CaAu2Si2 (I4/mmm) | PBEsol + spin-orbit coupling | plasma energy (a) 5.3 eV | plasma energy (c) 5.8 eV